DFT results

Ag (111) deposited on B-terminated MgB<sub>2</sub> (0001) by r²SCAN+rVV10 => interlayer distance at the interface 2.07 angstrom
Hf4FeRh3 in P4/mmm by DFT (r2SCAN) => K<sub>0</sub> 173 GPa
Rb2Tm2PuS6 in C2/m by r²SCAN+rVV10 => electron effective mass m* 40.00 m0
tetragonal Sr<sub>6</sub>N<sub>2</sub>Po<sub>3</sub> in I4/mmm, #139 by hybrid DFT (HSE06) => calculated minimum direct band gap 1.28 eV, bandgap calculated with spin–orbit coupling (SOC) 1.09 eV, calculated lowest direct bandgap including spin-orbit interaction 1.09 eV